Computed values

- MnVO4 (space group Cmcm): HSE06 calculated band gap 2.59 eV
- Pb8S5SeTe2 (space group No. 10), +4.5% [001] uniaxial strain: HSE06 calculated band gap 0.35 eV
- RbLuF4 (space group No. 14): HSE06 calculated band gap 8.79 eV
- AgAuS (space group No. 46): TPSS (remark: doubtful: the gap is so narrow that the bands may be crossed or inverted) calculated band gap 0.12 eV
- InSbO3 (space group No. 62): r²SCAN+rVV10 calculated band gap 2.24 eV
- LaAu2In (space group P63/mmc): HSE06 calculated band gap 0.00 eV
- Hf4Si3Ge (space group No. 6), constrained to the Pt4Si3Ge lattice: HSE06 calculated band gap 0.00 eV
- olivine LiFePO4: r²SCAN+U calculated band gap 3.43 eV